Simulation summary

CrTi3Te6 (R-3)
functional: r2SCAN
resistivity times mean free path along worst axis: 103 ×10⁻¹⁶ Ω m²
spin polarisation of current: 97 %